First-principles data

r2SCAN+rVV10 predicts that trigonal Sn₂GeTe₃ [P3m1, trigonal] has a rigidity modulus of 23 GPa and a Young's modulus of 57 GPa.
r²SCAN gives Sc2ZrPt3 [Cmmm] an unscreened free-electron (Drude) plasma energy of 6.30 eV, a minimum unscreened ħω_p over polarizations of 5.78 eV, a lowest volume plasmon energy Ep of 2.60 eV, a width of the transparent region above the plasmon frequency of 0.00 eV, a plasmonic FOM (−Re ε/Im ε) at 633 nm of 0.83 and a solar absorptance of an opaque sample of 35 %.
r2SCAN with HSE06 band edges gives Ce incorporated on the Zn sublattice (Ce(Zn)) in cubic Zn₇MgSe₈ [F4̄3m, cubic] (Wyckoff site 4b, x = 0.5, y = 0.5, z = 0.5, growth conditions minimizing the defect formation energy) (remark: further charges may be stable) an energy of formation for net charge +2 with the electron chemical potential at the VBM of 0.22 eV and an energy of formation for net charge +1 with the electron chemical potential at the VBM of 0.12 eV.
PBEsol gives orthorhombic CuBaSO [Pmmm, orthorhombic] (under uniaxial strain of +1.5% in the [001] direction) an atomic volume of 20 A^3/atom.
r2SCAN+rVV10 gives monoclinic C₁₆H₁₀ [P2₁/c, monoclinic] a pressure coefficient of the band gap dE_g/dP of -172 meV/GPa, a calculated bandgap volume deformation potential αV of 1.68 eV, a calculated change in the smallest direct energy gap per unit volumetric strain of 1.73 eV and a bulk modulus (K) of 9.7 GPa.
PET-OMat-S (machine-learned potential) predicts that rhombohedral HgCd₃Te₄ [R3m, rhombohedral] has an atomic volume of 37 A^3/atom.
r²SCAN gives the (110) surface of HgBeS2 [Pna21] (ending in HgS over HgS, from the bulk band edges) a VBM depth below vacuum of 6.0 eV.
r2SCAN+SOC predicts that Zr2Ni2GaBi [I-42d] (remark: The undoped crystal's own electrons and holes change the coefficient by 10 μV/K or more up to 10¹⁹ per cm³ at 600 K and up to 10²⁰ at 900 K, and the second set's often at heavier doping and lower temperature too. Those values, of which some even have their sign reversed, hang on the gap, and on giving electrons and holes the same relaxation time. HSE06 gives these bands a gap of 0.60 eV) has an intrinsic Seebeck coefficient at 300 K with DOS scattering of -819 μV K⁻¹, an intrinsic Seebeck coefficient at 600 K with DOS scattering of -432 μV K⁻¹ and an intrinsic Seebeck coefficient at 900 K with DOS scattering of -331 μV K⁻¹.